Ag1 Ba1 Ge1 (space group #44) was studied in r2SCAN, where its total magnetic moment per formula unit equals 0.00 μB.
La2 N1 Ni2 O3 (space group #69) was studied in r2SCAN (remark: another spin order may be lower), where its magnetic moment per formula unit equals 1.37 μB.